LiAgAt$_{2}$ (P3m1); DFT (PBEsol); unit cell volume: 143.2 Å³; number of atoms in the cell: 4; volume per atom: 35.81 Å³
YInGaN3 (I4mm); SevenNet-l3i5 (machine-learned potential); unit cell volume (12 atoms): 155.1 Å³
BaAl4Se7 (C2/c); DFT (PBEsol); unit cell volume: 1364 Å³; number of formula units Z: 4; volume per atom: 28.41 Å³
Mg$_{2}$HgZnSeTe$_{3}$ (Pm); r2SCAN meta-GGA; unit cell volume: 247.7 Å³; number of formula units Z: 1
VMnCo$_{6}$ (P$\bar{6}$m2); DFT (PBEsol); unit cell volume (Z = 1): 81.18 Å³
CsHBrI (Pm); r2SCAN meta-GGA; unit cell volume (Z = 1): 173.7 Å³
Ag$_{6}$AsPS$_{6}$ (R3); r2SCAN meta-GGA; unit cell volume (hexagonal axes): 899.1 Å³; number of atoms in the cell: 42; volume per atom: 21.41 Å³
Rb$_{2}$MgSnF$_{6}$ (Fm$\bar{3}$m); r2SCAN+rVV10; unit cell volume (Z = 4): 651.2 Å³
LaMnAl (P4/nmm); r2SCAN meta-GGA; unit cell volume (Z = 2): 148.8 Å³
TiNiAl2 (Pmc21); DFT (PBE); unit cell volume: 116.0 Å³; number of atoms in the cell: 8
GaSbCl (P$\bar{3}$m1); r2SCAN+rVV10; unit cell volume (Z = 2): 188.6 Å³; volume per atom: 31.44 Å³
Ti$_{5}$NbCo$_{6}$ (Immm); MACE-MPA-0 (machine-learned potential); unit cell volume: 320.4 Å³; number of formula units Z: 2
Sm$_{5}$Ir$_{2}$Bi (I4/mcm); r2SCAN meta-GGA; unit cell volume: 872.3 Å³; number of atoms in the cell: 32
CaSnSe$_{2}$ (R$\bar{3}$m); r2SCAN+rVV10; unit cell volume (hexagonal axes, 12 atoms): 321.5 Å³
Sr$_{8}$Bi$_{3}$SbTe$_{2}$ (C2); r2SCAN+rVV10; unit cell volume (Z = 2): 1008 Å³; volume per atom: 35.99 Å³
Zr$_{4}$Ta$_{2}$Pd$_{16}$Ga$_{7}$ (P4/mmm); r2SCAN meta-GGA; unit cell volume: 922.8 Å³; number of atoms in the cell: 58